Cs2TaSI5 [I4mm] by r2SCAN+rVV10 => energy spacing of the two uppermost valence bands 0.00 eV
PdS2Cl6 [P-1], pressure: 2 GPa by HSE06+D3 => unit-cell edge length a 4.220 angstrom, cell parameter along the b axis 6.586 angstrom, c lattice constant 7.979 angstrom, mass per unit volume 3.010 g/cc, mean distance to the closest neighbouring atom 2.090 angstrom, shortest Cl nearest-neighbour distance 1.987 angstrom
amorphous La0.61Hf0.2Sr0.19Ox by r²SCAN (remark: a learned potential made the glass) => DC dielectric constant 24.017
Na4MgTeO6 [C2], missing Mg atom, under the most favorable growth conditions for the defect by r2SCAN with HSE06 band edges => formation energy (charge +3, Fermi level at VBM) 2.29 eV, formation energy (charge +2, Fermi level at VBM) 2.42 eV, formation energy (charge -1, Fermi level at VBM) 5.07 eV, formation energy (charge -2, Fermi level at VBM) 7.71 eV
TiB [Pnma] by v2-sregTM => calculated energy band gap 0.00 eV [expt.: band gap 0 eV (a metal, no gap)]
SrCu2GeSe4 [Ama2] by r²SCAN => κL along the highest-κ direction at 300 K (r2SCAN, BTE) 1.49 W/m-K
IrPdZn5 [P4/mmm] by r²SCAN => total DOS at the Fermi energy calculated with SOC 0.32 per eV per atom
MgCoRh2 [P4/mmm] by r²SCAN => fractional change in magnetic moment per fractional change in volume 0.28, bulk modulus under hydrostatic loading 157 GPa